Simulation summary

* double perovskite barium manganese tungstate (No. 225): mBJ (remark: not the ground state) net magnetic moment 5.0 μB/formula unit
* FeTe2O5Br (P21/c): revPBE (remark: it relaxed far from the starting structure; in its own antiferromagnetic order) net magnetic moment 0.00 μB/formula unit
* KCrSnS4 (Pm): r2SCAN+rVV10 net magnetic moment 0.00 μB/formula unit
* rhombohedral PbSnSe$_{2}$ (#166): r2SCAN+rVV10 net magnetic moment 0.00 μB/formula unit
* Co5PtCu (I4mm): DFT (PBEsol) (remark: another spin order may be lower) net magnetic moment 8.47 μB/formula unit
* tetragonal Co$_{2}$SSe (#99): r2SCAN meta-GGA (remark: doubtful; another spin order may be lower) net magnetic moment 0.91 μB/formula unit
* C15 YIr$_{2}$ (#227): r2SCAN+rVV10 net magnetic moment 0.00 μB/formula unit
* cubic LiBeGe (#216): DFT (PBEsol) net magnetic moment 0.00 μB/formula unit
* monoclinic Hf$_{4}$Co$_{2}$In$_{4}$Sn (#10): r2SCAN meta-GGA net magnetic moment 0.00 μB/formula unit
* rhombohedral Co$_{3}$Ge$_{2}$S$_{2}$ (#166): DFT (PBEsol) net magnetic moment 0.44 μB/formula unit
* monoclinic NiFe (#10): DFT (PBEsol) (remark: another spin order may be lower) net magnetic moment 3.17 μB/formula unit
* monoclinic NiHf(BO$_{3}$)$_{2}$ (#15): r2SCAN+U net magnetic moment 0.00 μB/formula unit
* Ti$_{4}$GaC$_{3}$ MAX phase: r2SCAN meta-GGA net magnetic moment 0.00 μB/formula unit
* tetragonal Y$_{5}$CoAu$_{4}$ (#123): r2SCAN meta-GGA (remark: another spin order may be lower) net magnetic moment 0.93 μB/formula unit
* orthorhombic V$_{2}$ZnSn$_{2}$ (#64): r2SCAN meta-GGA net magnetic moment 0.00 μB/formula unit
* L12 PtFe3 (Pm-3m): DFT (PBEsol) net magnetic moment 8.63 μB/formula unit
* triclinic Bi$_{3}$Ge$_{6}$WO$_{18}$ (#1): r2SCAN meta-GGA (remark: the magnetic order is undecided) net magnetic moment 1.00 μB/formula unit
* NaInSi$_{2}$O$_{6}$ pyroxene: r2SCAN+rVV10 net magnetic moment 0.00 μB/formula unit
* rhombohedral Ni$_{9}$O$_{8}$Cl$_{2}$ (#166): r2SCAN meta-GGA (remark: the magnetic order is undecided) net magnetic moment 2.00 μB/formula unit
* orthorhombic CoFe (#65): DFT (PBE) net magnetic moment 4.33 μB/formula unit
* rhombohedral Ce$_{2}$Ir$_{5}$B$_{2}$ (#166): r2SCAN meta-GGA net magnetic moment 0.87 μB/formula unit
* orthorhombic InPb$_{4}$Bi (#38): r2SCAN meta-GGA net magnetic moment 0.00 μB/formula unit
* orthorhombic ZrMo$_{2}$Ni$_{2}$B$_{4}$ (#71): r2SCAN meta-GGA net magnetic moment 0.00 μB/formula unit
* ZnGeF4 (P21/c): r2SCAN meta-GGA net magnetic moment 0.00 μB/formula unit
* BaCrO3 (P4/mmm): r2SCAN+rVV10 net magnetic moment 0.00 μB/formula unit
* trigonal Fe$_{6}$SnPb$_{2}$Si$_{3}$ (#156): DFT (PBEsol) (remark: another spin order may be lower) net magnetic moment 6.92 μB/formula unit
* monoclinic Cs$_{6}$Rb$_{2}$HfSnO$_{8}$ (#7): r2SCAN meta-GGA net magnetic moment 0.00 μB/formula unit
* tetragonal TbFe2B2 (I4/mmm): r2SCAN meta-GGA (remark: 4f moments left out; the magnetic order is undecided) net magnetic moment 2.95 μB/formula unit
* orthorhombic ScMnNi$_{2}$P$_{2}$ (#26): DFT (PBE) (remark: another spin order may be lower) net magnetic moment 3.45 μB/formula unit
* trigonal KBa$_{4}$Zn$_{2}$Al$_{3}$Bi (#156): r2SCAN meta-GGA net magnetic moment 0.00 μB/formula unit
* Sc3CdN (Pm-3m): r2SCAN meta-GGA net magnetic moment 0.00 μB/formula unit
* GaSb: HSE06+D3 net magnetic moment 0.00 μB/formula unit